First-principles data

r2SCAN run on In8SnBi2 intermetallic in Immm finished: density of states at the Fermi level with spin-orbit coupling = 0.39 per eV per atom
r2SCAN run on SrIr2GeAs in I4mm finished: density of states at the Fermi level with spin-orbit coupling = 0.35 per eV per atom
r2SCAN run on manganese protactinium tin sulfide Mn4PaSnS8 in R3m finished: density of states at the Fermi level with spin-orbit coupling = 0.16 per eV per atom
r2SCAN run on Ta2Pd9Al in P4/mmm finished: density of states at the Fermi level with spin-orbit coupling = 0.55 per eV per atom
r2SCAN+rVV10 run on barium yttrium telluride Ba5YTe6 in C2/m finished: density of states at the Fermi level with spin-orbit coupling = 0.26 per eV per atom
r2SCAN run on MgIn2Sn intermetallic in Cmmm finished: density of states at the Fermi level with spin-orbit coupling = 0.39 per eV per atom
r2SCAN run on IrGe2 in I4/mcm finished: density of states at the Fermi level with spin-orbit coupling = 0.27 per eV per atom
r2SCAN run on Sc2PtIn intermetallic in P4/mmm finished: density of states at the Fermi level with spin-orbit coupling = 0.70 per eV per atom